Computed values

HgZnSSe (No. 160); PET-OMAD-S (machine-learned potential); formation enthalpy -0.42 eV/atom